DFT results

Task: estimate the DFT (r2SCAN) result for hexagonal Y3NiIn3Ga2 (P-62m, No. 189).
Answer: E above hull 0.0 meV atom⁻¹, crystal binding energy relative to isolated atoms 4.02 eV atom⁻¹, DOS at the Fermi level 0.28 per eV per atom, band value of the electronic specific heat coefficient 5.85 mJ/(mol K²) and calculated density 6.94 g/cm^3

Task: estimate the DFT (r2SCAN) result for Ti3Nb2Ga (P-3m1).
Answer: E above hull 84 meV atom⁻¹, crystal binding energy relative to isolated atoms 5.12 eV atom⁻¹, DOS at the Fermi level 0.58 per eV per atom, band value of the electronic specific heat coefficient 8.22 mJ/(mol K²) and calculated density 6.53 g/cm^3

Task: estimate the DFT (r2SCAN) result for amorphous Ti46P24Ta15Zr15 (remark: a learned potential made the glass).
Answer: phonon entropy at 300 K 3.56 k_B per atom and zero-point energy 38.6 meV atom⁻¹

Task: estimate the DFT (r2SCAN) result for cubic Cu13MoSi3S16 (P-43n, No. 218).
Answer: E above hull 0.0 meV atom⁻¹, crystal binding energy relative to isolated atoms 4.10 eV atom⁻¹, DOS at the Fermi level 0.37 per eV per atom, band value of the electronic specific heat coefficient 29.0 mJ/(mol K²) and calculated density 4.40 g/cm^3

Q: What does DFT (r2SCAN) give for monoclinic La3Rh2Ge4 (C2/m, No. 12)?
A: The E above hull is 32 meV atom⁻¹, the crystal binding energy relative to isolated atoms is 5.19 eV atom⁻¹, the DOS at the Fermi level is 0.60 per eV per atom, the band value of the electronic specific heat coefficient is 12.87 mJ/(mol K²) and the calculated density is 7.36 g/cm^3.

When YMn2Si2 (I4/mmm) is measured, the density is 5.18 g/cm³ (ThCr2Si2 type, powder, 293 K, from lattice constants, neutron diffraction).
Q: What does DFT (r2SCAN) give for YMn2Si2 (I4/mmm)?
A: The E above hull is 0.0 meV atom⁻¹, the crystal binding energy relative to isolated atoms is 4.61 eV atom⁻¹, the DOS at the Fermi level is 0.38 per eV per atom, the band value of the electronic specific heat coefficient is 4.45 mJ/(mol K²) and the calculated density is 5.36 g/cm^3.

Q: What does r²SCAN+U give for hexagonal SrCo6O11 (P6_3/mmc, No. 194)?
A: The constant-volume heat capacity (Cv, 50 K) is 27 J/(mol K), the constant-volume heat capacity (Cv, 100 K) is 94 J/(mol K), the constant-volume heat capacity (Cv, 200 K) is 229 J/(mol K), the constant-volume heat capacity (Cv, 298 K) is 313 J/(mol K), the constant-volume heat capacity (Cv, 600 K) is 407 J/(mol K) and the constant-volume heat capacity (Cv, 1000 K) is 432 J/(mol K).

Q: What does DFT (r2SCAN) give for Sc4CoSe (Pnma)?
A: The E above hull is 56 meV atom⁻¹, the crystal binding energy relative to isolated atoms is 4.56 eV atom⁻¹, the DOS at the Fermi level is 0.67 per eV per atom, the band value of the electronic specific heat coefficient is 9.54 mJ/(mol K²) and the calculated density is 4.54 g/cm^3.

Q: What does DFT (r2SCAN) give for hexagonal Ca2Cu3Al (P6_3/mmc, No. 194)?
A: The E above hull is 42 meV atom⁻¹, the crystal binding energy relative to isolated atoms is 3.42 eV atom⁻¹, the DOS at the Fermi level is 0.47 per eV per atom, the band value of the electronic specific heat coefficient is 6.66 mJ/(mol K²) and the calculated density is 4.57 g/cm^3.

Q: What does PBEsol+DMFT give for the tetragonal TiVN (100) surface (P4/nmm, No. 129) (6.0 Å slab)?
A: The γ is 7.287 mJ/(mol K²).

Q: What does DFT (r2SCAN) give for tetragonal Cu3Ag4 (I4mm, No. 107)?
A: The E above hull is 82 meV atom⁻¹, the crystal binding energy relative to isolated atoms is 3.23 eV atom⁻¹, the DOS at the Fermi level is 0.27 per eV per atom, the band value of the electronic specific heat coefficient is 4.55 mJ/(mol K²) and the calculated density is 9.97 g/cm^3.

As measured, Pd5Si (monoclinic, P21) has a density of 10.76 g/cm³ (calculated from X-ray cell).
Q: What does DFT (r2SCAN) give for monoclinic Pd5Si (Cm, No. 8)?
A: The E above hull is 63 meV atom⁻¹, the crystal binding energy relative to isolated atoms is 4.55 eV atom⁻¹, the DOS at the Fermi level is 0.51 per eV per atom, the band value of the electronic specific heat coefficient is 7.26 mJ/(mol K²) and the calculated density is 10.61 g/cm^3.